orthorhombic Ir2In2B (space group Immm); PET-MAD-S 1.6 (machine-learned potential); cell volume V: 158.1 Å³; number of atoms in the cell: 10